ZrAu₃ (Pmmn) by r2SCAN => highest phonon frequency 181 cm-1, mean phonon frequency 104 cm-1, Debye temperature of the mean phonon frequency 199 K, widest phonon gap 0 cm-1, zero point energy 19.3 meV/atom, isochoric specific heat at 298 K 0.143 J/(g K)